DFT results

| compound | symmetry | theory | mean Bader atomic volume of thallium [Å3] | mean Bader atomic volume of plutonium [Å3] | mean Bader atomic volume of hafnium [Å3] | mean Bader atomic volume of sulfur [Å3] |
|---|---|---|---|---|---|---|
| HfPu₂Tl₃S₆ | C2/m, no. 12 | r²SCAN+rVV10 | 29.3 | 20.9 | 12.8 | 27.1 |